Computed values

| crystal | symmetry | case | method | theoretical bandgap energy [eV] |
|---|---|---|---|---|
| In2Ga3P4Sb | Cm | +2.4% uniaxial strain along [010] | DFT (r2SCAN) | 1.09 |